DFT-r2SCAN run on AlIn3P4 (Cmce) finished: cell volume V = 639.7 Å³, number of formula units Z = 4
DFT-r2SCAN run on HfZr4N5 (I4/m) finished: unit cell volume = 239.4 Å³, number of formula units Z = 2
DFT-PBEsol run on Hf3Zr3C2P2 (Cm) finished: unit cell volume (20 atoms) = 317.0 Å³
HSE06+D3 run on SiCl3At (Pmn21) finished: cell volume (Z = 2) = 381.7 Å³
DFT-PBEsol run on Mg2V3O8 (P63mc) (remark: doubtful: the cells may differ in a second way, such as a distortion that only some of them made, so their differences needn't come from the stated change) finished: unit cell volume = 266.8 Å³, number of atoms in the cell = 26, volume per atom = 10.26 Å³
r²SCAN+rVV10 run on Na2NbSe3 (P63/mcm) finished: conventional cell volume = 546.0 Å³, number of atoms in the cell = 24
PET-OMat-S (machine-learned potential) run on chalcopyrite zinc germanium diarsenide finished: cell volume = 376.9 Å³, number of atoms in the cell = 16
DFT-r2SCAN run on CaCSbF (Immm) finished: unit-cell volume = 313.8 Å³, number of atoms in the cell = 16, volume per atom = 19.61 Å³
DFT-HSE06 run on Sn4GeSi3 (Cm) finished: cell volume = 440.2 Å³, number of formula units Z = 2
MACE-MPA-0 (machine-learned potential) run on Ba2SrHf3O9 (P4/mmm) finished: cell volume = 219.6 Å³, number of formula units Z = 1
MACE-MPA-0 (machine-learned potential) run on AuS (gold monosulfide) (F-43m) finished: conventional cell volume (8 atoms) = 183.6 Å³, volume per atom = 22.95 Å³
r²SCAN+U run on W2MoO9 (P-1) finished: cell volume V (Z = 2) = 334.3 Å³, volume per atom = 13.93 Å³
SevenNet-l3i5 (machine-learned potential) run on HfZr2TiMo2O12 (P1) finished: cell volume (18 atoms) = 205.1 Å³
MACE-MPA-0 (machine-learned potential) run on La2PtO4 (I4/mmm) finished: volume of the unit cell = 216.9 Å³, number of atoms in the cell = 14
HSEsol run on SrNb2O6 (strontium metaniobate) (Pbcn) finished: volume of the conventional unit cell (36 atoms) = 469.1 Å³, volume per atom = 13.03 Å³
r²SCAN+rVV10 run on ordered GeS1.25Te0.75 (P3m1) finished: volume of the unit cell (12 atoms) = 271.5 Å³